{"compound": "Ni3Sn4", "space_group": "C2/m", "method": "MACE-MPA-0 (machine-learned potential)", "unit-cell volume (14 atoms) [Å³]": 256.3}
{"compound": "2H-copper aluminum oxide", "method": "r2SCAN+U+rVV10", "unit-cell volume [Å³]": 78.88, "number of formula units Z": 2}
{"compound": "Al2SnBr8", "space_group": "C2/m", "method": "r2SCAN+rVV10", "unit-cell volume [Å³]": 738.8, "number of atoms in the cell": 22}
{"compound": "LiPdH3", "space_group": "R-3c", "method": "r2SCAN", "unit-cell volume (hexagonal axes) [Å³]": 251.4, "number of atoms in the cell": 30, "volume per atom [Å³]": 8.380}
{"compound": "Ni6O7", "space_group": "P-1", "method": "r2SCAN", "unit-cell volume (26 atoms) [Å³]": 243.9}
{"compound": "CsZr3TiN5", "space_group": "R3m", "method": "r2SCAN+rVV10", "unit-cell volume (hexagonal axes) [Å³]": 404.4, "number of formula units Z": 3, "volume per atom [Å³]": 13.48}
{"compound": "Pb4ZnSe5", "space_group": "R-3m", "method": "PBEsol", "unit-cell volume (hexagonal axes) [Å³]": 786.0, "number of atoms in the cell": 30, "volume per atom [Å³]": 26.20}
{"compound": "AgAlClBr3", "space_group": "P1", "method": "PBEsol", "unit-cell volume [Å³]": 186.3, "number of atoms in the cell": 6}
{"compound": "Ca2FeGaO5", "space_group": "Ima2", "method": "r2SCAN+rVV10", "unit-cell volume (36 atoms) [Å³]": 437.8}
{"compound": "TiWCo4", "space_group": "F-43m", "method": "EAM (force field)", "unit-cell volume [Å³]": 310.3, "number of atoms in the cell": 24}
{"compound": "LaGa2", "space_group": "P6/mmm", "method": "optB88-vdW", "unit-cell volume (Z = 1) [Å³]": 71.79, "volume per atom [Å³]": 23.93}
{"compound": "CaGaSiH", "space_group": "P3m1", "method": "r2SCAN", "unit-cell volume (4 atoms) [Å³]": 68.21}
{"compound": "AgAl7", "space_group": "Fmmm", "method": "PET-OMat-S (machine-learned potential)", "unit-cell volume (32 atoms) [Å³]": 534.3}
{"compound": "NaLiBi2Se4", "space_group": "R3m", "method": "r2SCAN+rVV10", "unit-cell volume (hexagonal axes) [Å³]": 634.1, "number of formula units Z": 3, "volume per atom [Å³]": 26.42}
{"compound": "GaAl3", "space_group": "C2/m", "method": "PBE", "unit-cell volume (8 atoms) [Å³]": 136.1}
{"compound": "NaBaNiGa", "space_group": "Cmcm", "method": "r2SCAN", "unit-cell volume (16 atoms) [Å³]": 511.4}